Simulation summary

r²SCAN+U run on tetragonal lithium nickel oxide Li3NiO4 [P4_12_12, tetragonal] finished: cell volume = 513.9 Å³, number of formula units Z = 8, volume per atom = 8.030 Å³
vdW-DF-cx run on monoclinic platinum nickel selenide PtNiSe4 [P2/m, monoclinic] finished: unit cell volume (Z = 1) = 112.7 Å³, volume per atom = 18.78 Å³
revPBE+D3(BJ) run on chalcopyrite MgGeAs2 finished: cell volume (16 atoms) = 386.6 Å³
MACE-MPA-0 (machine-learned potential) run on trigonal Ti3CN2 [P-3m1, trigonal] finished: unit-cell volume (12 atoms) = 116.9 Å³